At the r2SCAN+rVV10 level, FrCeAuS<sub>3</sub> (space group Cmcm) shows an electron m* (∥ a) of 14 m_0.
According to PET-OMAD-S (machine-learned potential), BaNiSe3 (space group P63/mmc) has a C<sub>11</sub> of 69.38 GPa, a C<sub>12</sub> of 43.84 GPa, a C<sub>13</sub> of 25.10 GPa, a C<sub>33</sub> of 56.86 GPa and a C<sub>44</sub> of -3.26 GPa.